DFT results

crystal & space group & theory & result \\
\hline
MnO$_5$Ta & Pnma, no. 62 & r2SCAN+U & unit-cell volume 446.6 Å³; number of formula units Z 4 \\
NaNi2Ge2 & I4/mmm & r2SCAN & unit-cell volume (10 atoms) 157.9 Å³; volume per atom 15.79 Å³ \\
CoCu$_3$Pt$_2$ & Pmmm, no. 47 & PBEsol & unit-cell volume 75.39 Å³; number of formula units Z 1 \\
Hf$_2$O$_8$SiSn & Imm2, no. 44 & SevenNet-l3i5 (machine-learned potential) & unit-cell volume 275.6 Å³; number of formula units Z 2 \\
HfNb$_3$O$_8$ & Pmmm, no. 47 & MACE-MPA-0 (machine-learned potential) & unit-cell volume 149.1 Å³; number of formula units Z 1 \\
Cu$_2$Hg$_2$S$_3$Te & Cm, no. 8 & r2SCAN & unit-cell volume (16 atoms) 369.7 Å³; volume per atom 23.10 Å³ \\
GeHfO$_6$Zr & P321, no. 150 & r2SCAN & unit-cell volume (27 atoms) 307.3 Å³ \\
Ag$_4$CaGa$_2$ & P4$_2$/mnm, no. 136 & r2SCAN & unit-cell volume 271.0 Å³; number of atoms in the cell 14 \\